DFT results

Within r²SCAN+rVV10, Rb2AsHCl6 (Cm, #8) is found to have a V_zz at the Rb nucleus of -1.40 ×10²¹ V/m², a quadrupole asymmetry parameter for rubidium of 0.52, a magnitude of the Rb quadrupole coupling constant of 4.53 MHz, a frequency of the uppermost Rb NQR line of 2.37 MHz, a V_zz at the As nucleus of -6.45 ×10²¹ V/m² and a quadrupole asymmetry parameter for arsenic of 0.20.
Within r²SCAN shifted to the HSE06 gap, Li2Ag2MgCl6 (C2/m, #12) is found to have an E_onset (direct absorption, α = 1/μm) of 5.27 eV, a calculated absorption edge offset above E_g of 0.78 eV, an E_onset (direct absorption, α = 10/μm) of 6.15 eV, an absorption coefficient at 589 nm from direct transitions of 0.00 per μm and a limiting efficiency of a 0.5-micrometre-thick solar cell based on the direct absorption spectrum of 0.0 %.
CaGdCuTeSe2 (Cmcm, #63) was studied in r²SCAN+rVV10, where its modulus of the Gd atomic spin moment with SO coupling equals 6.96 μ_B.
ordered MoAs0.5P0.5 (Pmm2, #25) (superlattice, 4/4 stacking) was studied in r²SCAN, where its formation energy from the elements equals -0.48 eV per atom.
Zn7Al2 (P-31m, #162) was studied in r²SCAN, where its density of states at the Fermi level equals 0.27 per eV per atom.
CoNi2Zn (Cmmm, #65) was studied in r²SCAN, where its magnitude of the Ni quadrupole coupling constant equals 6.26 MHz, its frequency of the uppermost Ni NQR line equals 3.14 MHz, its V_zz at the Zn nucleus equals 1.90 ×10²¹ V/m², its quadrupole asymmetry parameter for zinc equals 0.49, its magnitude of the Zn quadrupole coupling constant equals 5.61 MHz and its frequency of the uppermost Zn NQR line equals 1.61 MHz.
Within r²SCAN, La10In3As3 (P-62m, #189) is found to have a formation energy from the elements of -0.86 eV per atom.
PbTiO3 (lead titanium oxide) (R-3, #148) was studied in r²SCAN+SOC, where its valence-band spin splitting Δ_v equals 0.00 meV, its valence-band spin-splitting coefficient α equals 0.00 eV Å, its magnitude of the conduction-band spin splitting equals 0.00 meV and its linear spin-splitting coefficient of the conduction band equals 0.00 eV Å.